Crystal & Space group & Theory & Result \\
\hline
Hf$_{2}$CoGe & No. 11 & HSE06 & unit cell volume 138.5 Å³; number of atoms in the cell 8; volume per atom 17.31 Å³ \\
Eu$_{4}$O$_{4}$SeS & No. 12 & HSE06 & unit cell volume (Z = 2) 355.9 Å³ \\
CaHf$_{4}$Se$_{8}$ & No. 166 & r2SCAN+rVV10 & unit cell volume (hexagonal axes) 989.0 Å³; number of formula units Z 3; volume per atom 25.36 Å³ \\
GeSi7 & R3 & GFN1-xTB (tight binding) & unit cell volume (hexagonal axes, 24 atoms) 491.8 Å³ \\